First-principles data

According to r2SCAN+D3(BJ)-ATM, Nb_{Ge} in chalcopyrite cadmium germanium phosphide in I-42d, #122 (1/8 substitution) has a net spin magnetisation per cell of 1 Bohr magnetons and a largest local magnetic moment (spin contribution) of 0.557 Bohr magnetons.

According to DFT-PBEsol, P_{O} in 2H-ScCuO2 (1/16 substitution) has a net spin magnetisation per cell of 1 Bohr magnetons and a largest local magnetic moment (spin contribution) of 0.208 Bohr magnetons.

At the DFT-PBEsol level, a neutral O vacancy (site 5 of 5) in V2O5 in Cc (28-atom cell) shows a net spin magnetisation per cell of 1.924 Bohr magnetons and a largest local magnetic moment (spin contribution) of 0.550 Bohr magnetons.

According to DFT-PBEsol, v_{H}[0] (site 2 of 2) in CaH2O2 in P2_1/c, #14 (supercell size: 40 atoms) has a net spin magnetisation per cell of 1 Bohr magnetons and a largest local magnetic moment (spin contribution) of 0.649 Bohr magnetons.

According to r2SCAN+D3(BJ)-ATM, Na_{Al} in calcium titanate-type magnesium aluminate (8.33% Na doping) has a net spin magnetisation per cell of 2 Bohr magnetons and a largest local magnetic moment (spin contribution) of 0.524 Bohr magnetons.

At the DFT-r2SCAN level, v_{Ac}[0] in MgAc2O4 in I4/mmm, #139 (supercell size: 35 atoms) shows a net spin magnetisation per cell of 3 Bohr magnetons and a largest local magnetic moment (spin contribution) of 0.316 Bohr magnetons.

According to DFT-PBEsol, Pt_{Cu} in wurtzite-stannite copper zinc germanium sulfide (1/8 substitution) has a net spin magnetisation per cell of 0.999 Bohr magnetons and a largest local magnetic moment (spin contribution) of 0.269 Bohr magnetons.

According to DFT-r2SCAN, O substituting for Cl (next to 1 Au) in Cs2CuAuCl6 in I4/mmm (1 in 18) has a net spin magnetisation per cell of 1 Bohr magnetons and a largest local magnetic moment (spin contribution) of 0.514 Bohr magnetons.

At the HISS level, v_{O}[0] in 2H-silver nickelate in P6_3/mmc, #194 (supercell size: 32 atoms) shows a net spin magnetisation per cell of 8.024 Bohr magnetons.